Simulation summary

[G0W0@r²SCAN, with spin-orbit coupling where it matters, averaged at 300 K, over all directions] cubic In8As7P in F-43m: average effective mass of holes in one-shot GW = 0.44 mₑ